First-principles data

crystal  space group  method  result
As4CdMgSi2  I-4  HSE06  volume of the conventional unit cell 378.7 Å³; number of formula units Z 2
Lu6Ni3Zn2  I4/mmm  r2SCAN  volume of the conventional unit cell (22 atoms) 433.8 Å³; volume per atom 19.72 Å³
AlNb  Cmcm  PET-OMat-S (machine-learned potential)  volume of the conventional unit cell (Z = 4) 136.4 Å³; volume per atom 17.05 Å³
hexagonal La2O3  P-3m1  r²SCAN+D4  volume of the conventional unit cell (5 atoms) 81.50 Å³
LuOsV  Imma  r2SCAN  volume of the conventional unit cell (12 atoms) 206.6 Å³
SmSnZn  P63/mmc  r2SCAN  volume of the conventional unit cell (12 atoms) 287.9 Å³
GeO6Zr2  I4/mmm  r2SCAN  volume of the conventional unit cell (Z = 2) 187.7 Å³; volume per atom 10.43 Å³
InSiO3  P-31m  HSE06  volume of the conventional unit cell (Z = 2) 135.1 Å³; volume per atom 13.51 Å³
BaK4Nb5O15  C2/m  r2SCAN  volume of the conventional unit cell (50 atoms) 649.0 Å³; volume per atom 12.98 Å³
CGe2Pb5  I-42m  HSE06  volume of the conventional unit cell 476.7 Å³; number of atoms in the cell 16
AlGe2O6Ta  Pmm2  PBEsol  volume of the conventional unit cell (10 atoms) 117.1 Å³
CuYZn  C2/m  MACE-MPA-0 (machine-learned potential)  volume of the conventional unit cell 229.1 Å³; number of atoms in the cell 12; volume per atom 19.10 Å³
Bi3Sb2Se  P-3m1  BEEF-vdW  volume of the conventional unit cell (Z = 1) 194.1 Å³; volume per atom 32.35 Å³
Bi2OSeSr5  P4/mmm  SG4  volume of the conventional unit cell (Z = 1) 282.3 Å³
c-Zr3N4  I-43d  r2SCAN  volume of the conventional unit cell 311.4 Å³; number of atoms in the cell 28
As2BeC  I-42d  PET-OMat-S (machine-learned potential)  volume of the conventional unit cell 501.2 Å³; number of formula units Z 8